Computed values

BiNaTe₂ [I4₁/amd] by derived from perturbation theory for the dielectric response (r2SCAN) => refractive index for light polarised along the slowest principal axis 6.64, average transverse effective charge of bismuth 10.15 e